According to MACE-MPA-0 (machine-learned potential), monoclinic SnHfO<sub>4</sub> [P2<sub>1</sub>/m, no. 11] has a unit cell volume of 143.5 Å³, a number of formula units Z of 2 and a volume per atom of 11.96 Å³.
At the HSE06 hybrid DFT level, tetragonal Cu<sub>2</sub>ScY [P4/mmm, no. 123] shows a unit cell volume (4 atoms) of 76.98 Å³ and a volume per atom of 19.24 Å³.
According to GFN1-xTB (tight binding), rocksalt titanium carbide has a unit cell volume of 78.40 Å³ and a number of atoms in the cell of 8.
According to r2SCAN meta-GGA, YCu3Se3 [R-3] has a unit cell volume (hexagonal axes, Z = 6) of 829.5 Å³ and a volume per atom of 19.75 Å³.
According to DFT (PBEsol), rock-salt InN [Fm-3m] has a unit cell volume (Z = 4) of 100.5 Å³.
According to PET-OMAD-S (machine-learned potential), orthorhombic NbTa<sub>2</sub>Si<sub>6</sub> [C222, no. 21] has a unit cell volume of 258.1 Å³ and a number of atoms in the cell of 18.
According to r2SCAN meta-GGA, zincblende SiGe has a unit cell volume of 171.6 Å³ and a number of formula units Z of 4.
At the r²SCAN+rVV10 level, tetragonal Pd<sub>2</sub>LaLi<sub>2</sub> [I4/mmm, no. 139] shows a unit cell volume (Z = 2) of 193.0 Å³ and a volume per atom of 19.30 Å³.
According to r2SCAN meta-GGA, trigonal Nb<sub>3</sub>Ta<sub>3</sub>CN<sub>2</sub> [P3, no. 143] has a unit cell volume of 121.9 Å³, a number of atoms in the cell of 9 and a volume per atom of 13.54 Å³.
At the r²SCAN+rVV10 level, tetragonal GaCo<sub>2</sub>Ta<sub>2</sub>Sb [I-42d, no. 122] shows a unit cell volume of 387.4 Å³, a number of atoms in the cell of 24 and a volume per atom of 16.14 Å³.
According to PET-OMat-S+D3(BJ) (machine-learned potential), 1T-tin diselenide [P-3m1, no. 164] has a unit cell volume of 77.13 Å³ and a number of atoms in the cell of 3.
At the DFT (PBEsol) level, monoclinic Ge<sub>2</sub>BiSbSe<sub>5</sub> [Cm, no. 8] shows a unit cell volume (Z = 2) of 465.3 Å³ and a volume per atom of 25.85 Å³.